{"formula": "Ca3Mg2Cu2Sb4", "sg": "P-3m1", "case": "600 K", "xc": "r2SCAN+rVV10", "cubic force at classical thermal amplitudes (% of harmonic)": 30, "four-phonon percentage of the total scattering rate of heat-carrying phonons": 15, "percentage of lattice thermal conductivity from wave-like tunnelling": 11}
{"formula": "NaSCN·2H2O", "sg": "P-1", "xc": "r2SCAN+rVV10", "bulk modulus B0 [GPa]": 19}
{"formula": "Ag2Au6In", "sg": "C2/m", "xc": "r²SCAN", "unscreened Drude plasma frequency ħω_p [eV]": 7.46, "minimum unscreened ħω_p over polarizations [eV]": 6.83, "plasmonic figure of merit −ε′/ε″ at 633 nm": 3.1, "solar absorptance at zero transmittance [%]": 19, "light transmittance τv of a 10 nm layer [%]": 49, "spectral extent of optical hyperbolicity [eV]": 0.00}
{"formula": "V2CoPt8", "sg": "C2/m", "xc": "r²SCAN", "net magnetization [Bohr magnetons per atom]": 0.04}
{"formula": "LiGdO2", "sg": "P21/c", "xc": "r²SCAN", "convex hull distance ΔE_hull [meV/atom]": 11, "cohesive energy (E_coh) [eV/atom]": 5.88, "volumetric mass density [g cm⁻³]": 5.99}
{"formula": "SrCaMnSe3", "sg": "Cmcm", "xc": "r2SCAN+rVV10 and HSE06", "static k value": 11.2}
{"formula": "RhPtZnGa", "sg": "Pmmm", "xc": "r²SCAN", "reflectivity (450 nm) [%]": 46, "reflectivity (550 nm) [%]": 53, "reflectivity (633 nm) [%]": 55, "reflectivity (650 nm) [%]": 55}
{"formula": "CaMg2UN4", "sg": "I4/mmm", "xc": "HSE06", "theoretical energy gap [eV]": 2.58}